{"compound": "Na3In3RhO8", "space_group": "R-3m", "method": "r2SCAN", "Curie temperature (Tc) [K]": 7.5, "mean-field transition temperature TMF [K]": 9.5, "Curie–Weiss θ [K]": 9.5, "magnon bandwidth [meV]": 6.7, "stiffness constant D in the magnon dispersion E = Dq² [meV Å²]": 34, "exchange stiffness [pJ/m]": 0.07}
{"compound": "Cr3W(PO4)6", "space_group": "P1", "method": "r2SCAN+U", "Curie temperature (Tc) [K]": 69, "mean-field transition temperature TMF [K]": 101, "Curie–Weiss θ [K]": 99, "magnon bandwidth [meV]": 45, "stiffness constant D in the magnon dispersion E = Dq² [meV Å²]": 110, "exchange stiffness [pJ/m]": 0.62}
{"compound": "Ru6V5Zn", "space_group": "Cmmm", "method": "r2SCAN", "Curie temperature (Tc) [K]": 144, "mean-field transition temperature TMF [K]": 205, "Curie–Weiss θ [K]": 195}
{"compound": "Ag3Br2F6Rh", "space_group": "C2/m", "method": "r2SCAN", "Curie temperature (Tc) [K]": 37, "mean-field transition temperature TMF [K]": 51, "Curie–Weiss θ [K]": 51, "magnon bandwidth [meV]": 27}
{"compound": "Mn3NiO12Y4", "space_group": "P-1", "method": "r2SCAN+U", "remark": "Some of its fitted couplings may be false, so none of these values can be relied on", "Curie temperature (Tc) [K]": 200, "mean-field transition temperature TMF [K]": 307, "Curie–Weiss θ [K]": 302, "magnon bandwidth [meV]": 88, "stiffness constant D in the magnon dispersion E = Dq² [meV Å²]": 99, "exchange stiffness [pJ/m]": 2.3}
{"compound": "CeCrO6Zr", "space_group": "P4_2nm", "method": "r2SCAN+U", "Curie temperature (Tc) [K]": 21, "mean-field transition temperature TMF [K]": 27, "Curie–Weiss θ [K]": 27, "magnon bandwidth [meV]": 10, "stiffness constant D in the magnon dispersion E = Dq² [meV Å²]": 34, "exchange stiffness [pJ/m]": 0.24}
{"compound": "Ba2InReO6", "space_group": "Fm-3m", "method": "r2SCAN", "Curie temperature (Tc) [K]": 236, "mean-field transition temperature TMF [K]": 296, "Curie–Weiss θ [K]": 296, "magnon bandwidth [meV]": 103}
{"compound": "BEuPt4", "space_group": "P6/mmm", "method": "r2SCAN+U", "Curie temperature (Tc) [K]": 34, "mean-field transition temperature TMF [K]": 43, "magnon bandwidth [meV]": 4.8}
{"compound": "Rb2U3MoO12", "space_group": "C2/m", "method": "r2SCAN+U", "Curie temperature (Tc) [K]": 32, "mean-field transition temperature TMF [K]": 46, "Curie–Weiss θ [K]": 46, "magnon bandwidth [meV]": 26, "stiffness constant D in the magnon dispersion E = Dq² [meV Å²]": 82, "exchange stiffness [pJ/m]": 0.20}
{"compound": "Bi2CrZr4", "space_group": "I4/mcm", "method": "r2SCAN", "Curie temperature (Tc) [K]": 411, "mean-field transition temperature TMF [K]": 692, "Curie–Weiss θ [K]": 692, "magnon bandwidth [meV]": 323}
{"compound": "perovskite CaO3Ru", "experimental value": "Curie-Weiss temperature = -125 K (perovskite, magnetic susceptibility)", "method": "r2SCAN", "Curie temperature (Tc) [K]": 488, "mean-field transition temperature TMF [K]": 674, "Curie–Weiss θ [K]": 674, "magnon bandwidth [meV]": 350}
{"compound": "CCaCl2EuN2", "space_group": "Cm", "method": "r2SCAN+U", "Curie temperature (Tc) [K]": 5.3, "stiffness constant D in the magnon dispersion E = Dq² [meV Å²]": 1.5, "exchange stiffness [pJ/m]": 0.03}
{"compound": "Cl8CoFe2K", "space_group": "P1", "method": "r2SCAN+U+rVV10", "Curie temperature (Tc) [K]": 73, "mean-field transition temperature TMF [K]": 182, "Curie–Weiss θ [K]": -134, "magnon bandwidth [meV]": 41}
{"compound": "C2Cs2O6Rb", "space_group": "C2/m", "method": "r2SCAN", "Curie temperature (Tc) [K]": 9.2}
{"compound": "Co2EuP2", "space_group": "I4/mmm", "method": "r2SCAN+U", "Curie temperature (Tc) [K]": 159, "mean-field transition temperature TMF [K]": 203, "magnon bandwidth [meV]": 274}
{"compound": "O8TiV3", "space_group": "Cc", "method": "r2SCAN+U", "Curie temperature (Tc) [K]": 38, "mean-field transition temperature TMF [K]": 131, "Curie–Weiss θ [K]": 124, "magnon bandwidth [meV]": 130}
{"compound": "BaF6Rh", "space_group": "R-3", "method": "r2SCAN", "Curie temperature (Tc) [K]": 1.3, "mean-field transition temperature TMF [K]": 1.7, "Curie–Weiss θ [K]": 1.7, "magnon bandwidth [meV]": 1.6, "stiffness constant D in the magnon dispersion E = Dq² [meV Å²]": 4.3, "exchange stiffness [pJ/m]": 0.01}
{"compound": "MnO4V", "space_group": "Pc", "method": "r2SCAN+U", "Curie temperature (Tc) [K]": 93, "mean-field transition temperature TMF [K]": 123, "Curie–Weiss θ [K]": 123, "magnon bandwidth [meV]": 26, "stiffness constant D in the magnon dispersion E = Dq² [meV Å²]": 47, "exchange stiffness [pJ/m]": 1.2}
{"compound": "MnO6V2", "space_group": "C2/m", "method": "r2SCAN+U", "Curie temperature (Tc) [K]": 33, "mean-field transition temperature TMF [K]": 82, "Curie–Weiss θ [K]": 82, "magnon bandwidth [meV]": 15}
{"compound": "CuFeHfSc", "space_group": "P4mm", "method": "r2SCAN", "Curie temperature (Tc) [K]": 397, "mean-field transition temperature TMF [K]": 529, "Curie–Weiss θ [K]": 529}
{"compound": "BrCaEuP", "space_group": "R3m", "method": "r2SCAN+U", "Curie temperature (Tc) [K]": 5.1, "stiffness constant D in the magnon dispersion E = Dq² [meV Å²]": 1.2, "exchange stiffness [pJ/m]": 0.03}
{"compound": "Br14Rb6V3", "space_group": "P3", "method": "r2SCAN+U+rVV10", "Curie temperature (Tc) [K]": 2.4, "mean-field transition temperature TMF [K]": 3.1, "Curie–Weiss θ [K]": 2.5, "magnon bandwidth [meV]": 1.6, "stiffness constant D in the magnon dispersion E = Dq² [meV Å²]": 5.7, "exchange stiffness [pJ/m]": 0.02}
{"compound": "F6MgMoRb", "space_group": "Imma", "method": "r2SCAN+U", "Curie temperature (Tc) [K]": 0.52, "mean-field transition temperature TMF [K]": 1.3, "Curie–Weiss θ [K]": 1.3, "magnon bandwidth [meV]": 0.43, "stiffness constant D in the magnon dispersion E = Dq² [meV Å²]": 0.39, "exchange stiffness [pJ/m]": 0.00}
{"compound": "In2Ir2O7", "space_group": "Fd-3m", "method": "r2SCAN", "Curie temperature (Tc) [K]": 247, "mean-field transition temperature TMF [K]": 344, "Curie–Weiss θ [K]": 344, "magnon bandwidth [meV]": 226}
{"compound": "CrFeO3", "space_group": "R-3", "method": "r2SCAN", "Curie temperature (Tc) [K]": 509, "mean-field transition temperature TMF [K]": 641, "Curie–Weiss θ [K]": -511, "magnon bandwidth [meV]": 118, "stiffness constant D in the magnon dispersion E = Dq² [meV Å²]": 636, "exchange stiffness [pJ/m]": 10}
{"compound": "NaMnP2O7", "space_group": "P21", "method": "r2SCAN+U", "Curie temperature (Tc) [K]": 24, "mean-field transition temperature TMF [K]": 33, "Curie–Weiss θ [K]": 33, "magnon bandwidth [meV]": 7.5, "stiffness constant D in the magnon dispersion E = Dq² [meV Å²]": 19, "exchange stiffness [pJ/m]": 0.23}
{"compound": "VOF2", "space_group": "P1", "method": "r2SCAN+U", "Curie temperature (Tc) [K]": 31, "mean-field transition temperature TMF [K]": 299, "Curie–Weiss θ [K]": 258, "magnon bandwidth [meV]": 242}
{"compound": "PbMnO(BO3)", "space_group": "Pnma", "method": "r2SCAN+U", "Curie temperature (Tc) [K]": 73, "mean-field transition temperature TMF [K]": 131, "Curie–Weiss θ [K]": 131, "magnon bandwidth [meV]": 35, "stiffness constant D in the magnon dispersion E = Dq² [meV Å²]": 39, "exchange stiffness [pJ/m]": 0.71}
{"compound": "FeNaO8Tc2", "space_group": "C2/m", "method": "r2SCAN", "Curie temperature (Tc) [K]": 337, "mean-field transition temperature TMF [K]": 550, "Curie–Weiss θ [K]": 550, "magnon bandwidth [meV]": 140}
{"compound": "V3Ru3Si2", "space_group": "R3m", "method": "r2SCAN", "Curie temperature (Tc) [K]": 396, "mean-field transition temperature TMF [K]": 597, "magnon bandwidth [meV]": 507}
{"compound": "Br12K5V3", "space_group": "P-62m", "method": "r2SCAN", "Curie temperature (Tc) [K]": 20, "mean-field transition temperature TMF [K]": 101, "Curie–Weiss θ [K]": 101}
{"compound": "NaLiNi2F6", "space_group": "R3", "method": "r2SCAN+U", "Curie temperature (Tc) [K]": 86, "mean-field transition temperature TMF [K]": 124, "Curie–Weiss θ [K]": -127, "magnon bandwidth [meV]": 32}